Compound & Symmetry & Method & Remark & Result \\
\hline
MgSbTe₂Cl & #12 & mBEEF & - & conventional cell volume 632.7 Å³; number of formula units Z 4 \\
W₂Ta₂SSe₇ & #6 & r²SCAN+D3(BJ) & - & conventional cell volume 252.5 Å³; number of formula units Z 1 \\
Zn₄Cu₆VTa & #139 & DFT (PBEsol) & - & conventional cell volume 303.6 Å³; number of atoms in the cell 24 \\
KLaO2 & R3m & DFT (r2SCAN) & - & conventional cell volume (hexagonal axes) 226.0 Å³; number of formula units Z 3 \\
PbI₂ & #225 & r²SCAN+rVV10 & - & conventional cell volume 485.6 Å³; number of formula units Z 4 \\
ZrK₂Cs₂Se₄ & #21 & SevenNet-0+D3(BJ) (machine-learned potential) & - & conventional cell volume 827.8 Å³; number of atoms in the cell 18 \\
InAlN₂ & #115 & DFT (LDA) & - & conventional cell volume (4 atoms) 49.59 Å³ \\
Zn₄Hg₃Se₇ & #119 & PBEsol+D3 & - & conventional cell volume (Z = 2) 691.9 Å³ \\
stannite-type ZnCu₂GeTe₄ & - & CHGNet 0.3.0 (machine-learned potential) & - & conventional cell volume (Z = 2) 448.2 Å³; volume per atom 28.01 Å³ \\
NaAlSnO4 & I-4 & DFT (r2SCAN) & - & conventional cell volume (Z = 2) 217.3 Å³; volume per atom 15.52 Å³ \\
Ga₄V₂Hf & #139 & DFT (r2SCAN) & - & conventional cell volume 211.3 Å³; number of formula units Z 2 \\
Rh5Ga2As & Pbam & DFT (r2SCAN) & - & conventional cell volume 223.0 Å³; number of atoms in the cell 16 \\
RbBr₃ & #62 & DFT (r2SCAN) & - & conventional cell volume 577.1 Å³; number of formula units Z 4 \\
Sr₃AsClBr₂ & #123 & PET-OMat-S (machine-learned potential) & - & conventional cell volume 242.9 Å³; number of atoms in the cell 7; volume per atom 34.69 Å³ \\
NbVLiNaS₆ & #146 & MACE-MPA-0 (machine-learned potential) & - & conventional cell volume (hexagonal axes, 30 atoms) 651.1 Å³; volume per atom 21.70 Å³ \\
Pb2Si5Ge3O18 & Pm & DFT (PBEsol) & - & conventional cell volume 353.9 Å³; number of formula units Z 1 \\
Ga₃AlCu₂O₈ & #166 & DFT (r2SCAN) & doubtful: the cells may differ in a second way, such as a distortion that only some of them made, so their differences needn't come from the stated change & conventional cell volume (hexagonal axes) 423.6 Å³; number of atoms in the cell 42 \\
SrCsBr₃ & #127 & hybrid DFT (HSE06) & - & conventional cell volume 417.7 Å³; number of atoms in the cell 10 \\
CaNiGeN & P4/nmm & DFT (r2SCAN) & - & conventional cell volume 117.7 Å³; number of formula units Z 2 \\
NiTaGe & #186 & r²SCAN+rVV10 & - & conventional cell volume 85.22 Å³; number of formula units Z 2; volume per atom 14.20 Å³ \\
AlZn₃ & #221 & PET-OMat-S (machine-learned potential) & - & conventional cell volume (Z = 1) 61.78 Å³ \\
Na₄Al₃Si₃O₁₄ & #5 & DFT (r2SCAN) & - & conventional cell volume (Z = 2) 682.6 Å³; volume per atom 14.22 Å³ \\
NbTiSi & #46 & DFT (PBEsol) & - & conventional cell volume (12 atoms) 185.9 Å³; volume per atom 15.49 Å³ \\
AlGa₃As₄ & #115 & DFT (r2SCAN) & - & conventional cell volume 182.3 Å³; number of formula units Z 1 \\